{"formula": "ScInTe3", "sg": "Pnma", "xc": "r2SCAN", "conventional cell volume (Z = 4) [Å³]": 694.4}
{"formula": "AgZr₂", "sg": "I4/mmm", "xc": "HSEsol", "cell volume V [Å³]": 124.8, "number of atoms in the cell": 6, "volume per atom [Å³]": 20.80}
{"formula": "AlIn₂NP₂", "sg": "Imm2", "xc": "SevenNet-l3i5 (machine-learned potential)", "cell volume [Å³]": 239.9, "number of formula units Z": 2}
{"formula": "MoTa₃W₂", "sg": "P2/m", "xc": "HISS", "unit cell volume [Å³]": 100.1, "number of atoms in the cell": 6}
{"formula": "Cd₃Mg₃S₅Se", "sg": "P3m1", "xc": "MACE-MPA-0 (machine-learned potential)", "volume of the unit cell (Z = 1) [Å³]": 305.2, "volume per atom [Å³]": 25.43}
{"formula": "La2SnSe", "sg": "R-3m", "xc": "optB88-vdW", "unit-cell volume (hexagonal axes) [Å³]": 390.9, "number of formula units Z": 3, "volume per atom [Å³]": 32.57}
{"formula": "B2 YZn", "xc": "PET-OMAD-S (machine-learned potential)", "cell volume (Z = 1) [Å³]": 43.65}
{"formula": "AsLiSr", "sg": "P4/nmm", "xc": "LDA", "volume of the conventional unit cell [Å³]": 130.8, "number of atoms in the cell": 6}
{"formula": "Sn₂Th", "sg": "Cmcm", "xc": "r2SCAN+rVV10", "volume of the unit cell [Å³]": 338.0, "number of formula units Z": 4}
{"formula": "Al₂BiO₆Sc", "sg": "R3", "xc": "r2SCAN", "conventional cell volume (hexagonal axes, Z = 3) [Å³]": 312.2}
{"formula": "AlCaGePd", "sg": "R3m", "xc": "r2SCAN+D3(BJ)-ATM", "volume of the conventional unit cell (hexagonal axes) [Å³]": 246.0, "number of atoms in the cell": 12, "volume per atom [Å³]": 20.50}
{"formula": "C10H6CrO5", "sg": "P-1", "xc": "r2SCAN+rVV10", "volume of the unit cell (Z = 2) [Å³]": 466.8}
{"formula": "Cl₂HgI₂Pb₂", "sg": "Cm", "xc": "PBEsol", "unit cell volume [Å³]": 517.3, "number of atoms in the cell": 14}
{"formula": "CFNaO₃Zn", "sg": "P-6m2", "xc": "LDA", "unit cell volume [Å³]": 75.11, "number of formula units Z": 1}
{"formula": "SnSe3", "sg": "P4/nmm", "xc": "OFR2", "volume of the conventional unit cell [Å³]": 200.2, "number of atoms in the cell": 8}
{"formula": "GeHLiTh", "sg": "P-6m2", "xc": "r2SCAN", "unit-cell volume [Å³]": 64.76, "number of formula units Z": 1}
{"formula": "L12 Rh₃Ti", "xc": "rev-vdW-DF2", "unit cell volume [Å³]": 56.00, "number of formula units Z": 1}
{"formula": "Ba3Zn2Sn3Pb", "sg": "Cm", "xc": "PBEsol", "cell volume V (18 atoms) [Å³]": 574.9}
{"formula": "C₆ClFPb", "sg": "P-1", "xc": "r2SCAN+rVV10", "cell volume V (Z = 2) [Å³]": 255.4}
{"formula": "CsP₂Ru₄", "sg": "Cmmm", "xc": "PBE", "unit cell volume (Z = 2) [Å³]": 280.6}
{"formula": "Ba2SrSc", "sg": "F-43m", "xc": "rev-vdW-DF2", "volume of the unit cell (16 atoms) [Å³]": 717.3, "volume per atom [Å³]": 44.83}
{"formula": "Al₂Ga₄S₅Se", "sg": "Cm", "xc": "PET-MAD-S 1.6+D3(BJ) (machine-learned potential)", "unit-cell volume [Å³]": 528.5, "number of atoms in the cell": 24}
{"formula": "trigonal Te", "xc": "r2SCAN", "unit-cell volume [Å³]": 107.5, "number of atoms in the cell": 3}
{"formula": "AuInN₂Zr₄", "sg": "P-6m2", "xc": "HSE06", "unit cell volume (8 atoms) [Å³]": 134.8}